Al7Ta16NbO48 (Fmm2) by DFT (r2SCAN) -> unit cell volume 3119 Å³, number of atoms in the cell 288
TaNb5C6 (P-62m) by SevenNet-0 (machine-learned potential) -> cell volume 136.5 Å³, number of formula units Z 1
Hg4SnSe4Te (#160) by PET-OMat-S (machine-learned potential) -> unit-cell volume (hexagonal axes) 782.0 Å³, number of atoms in the cell 30
Ag2Cd (#194) by PET-MAD-S 1.6 (machine-learned potential) -> volume of the conventional unit cell (Z = 8) 464.9 Å³
Ru2ZrN3 (#139) by revTPSS -> cell volume 126.0 Å³, number of atoms in the cell 12
LuGe3 (#63) by hybrid DFT (HSE06) -> cell volume 315.8 Å³, number of atoms in the cell 16, volume per atom 19.74 Å³
SrZn5Te6 (#12) by DFT (r2SCAN) -> cell volume V 658.9 Å³, number of formula units Z 2
TiWGe2Si2 (#5) by DFT (PBEsol) -> conventional cell volume 172.2 Å³, number of formula units Z 2, volume per atom 14.35 Å³
WTlF6 (#148) by MS-B86bl -> unit cell volume (hexagonal axes) 658.7 Å³, number of formula units Z 3
NiIn2SnO6 (#14) by r²SCAN+U -> unit cell volume 229.0 Å³, number of formula units Z 2
Fe5Al6 (Immm) by r²SCAN+rVV10 -> volume of the unit cell (Z = 2) 290.0 Å³, volume per atom 13.18 Å³
MgZrRu4 (F-43m) by DFT (r2SCAN) -> unit cell volume (24 atoms) 383.6 Å³, volume per atom 15.98 Å³
Au3Co2NiO6 (#12) by SevenNet-l3i5 (machine-learned potential) (remark: not the ground state) -> unit cell volume (24 atoms) 281.4 Å³
Hf2Ti2AlN5 (#44) by DFT (PBEsol) -> unit cell volume (Z = 2) 202.3 Å³
La3Al4Ge2 (#189) by SCAN+rVV10 -> volume of the conventional unit cell 204.1 Å³, number of atoms in the cell 9
HgAu2S2 (#12) by r²SCAN+rVV10 -> unit cell volume 238.9 Å³, number of formula units Z 2, volume per atom 23.89 Å³
HfZr2NbO8 (#82) by DFT (PBE) -> conventional cell volume (24 atoms) 272.9 Å³
Ge3S2Te4 (#156) by rev-vdW-DF2 -> volume of the unit cell (Z = 1) 223.3 Å³
Cs2CaSnBr6 (P21/c) by HSEsol -> cell volume (Z = 2) 738.2 Å³
Mo2ZnN (#63) by DFT (PBE) -> unit cell volume (Z = 4) 202.7 Å³
purple plague (AuAl2) (#225) by PET-OMat-S (machine-learned potential) -> unit cell volume (12 atoms) 221.3 Å³, volume per atom 18.45 Å³
hexagonal ZnTe (#186) by bond-order (force field) -> unit cell volume 109.7 Å³, number of formula units Z 2, volume per atom 27.42 Å³
Y8Pd (#189) by MEAM (force field) -> conventional cell volume (Z = 1) 277.0 Å³
Na23AuSi12O36 (#1) by hybrid DFT (HSE06) -> unit cell volume 942.5 Å³, number of atoms in the cell 72